Calculated properties

We ran r2SCAN meta-GGA on Sn2GeSi [P3] and found that its total magnetic moment per atom is 0.00 μB per atom. When tetragonal Cr₂NiRh [P4/mmm] is calculated with r2SCAN meta-GGA, the total magnetic moment per atom is 0.00 μB per atom. We ran r2SCAN meta-GGA on orthorhombic MnFeRu₂ [Pmm2] and found that its total magnetic moment per atom is 0.00 μB per atom. We ran r2SCAN+U on monoclinic Tl₃PuF₇ [Cm] and found that its total magnetic moment per atom is 0.36 μB per atom. We ran r2SCAN meta-GGA on rhombohedral AgReF₆ [R3̄] and found that its total magnetic moment per atom is 0.25 μB per atom. We ran HSE06+D3 on ScSn2SbS6 [P21/c] and found that its total magnetic moment per atom is 0.00 μB per atom. When Mn3PtC [P-4m2] (on the lattice of Mn3PtN) is calculated with r2SCAN meta-GGA, the total magnetic moment per atom is 0.00 μB per atom. When Mo3SiC [Cmcm] is calculated with r2SCAN meta-GGA, the total magnetic moment per atom is 0.00 μB per atom.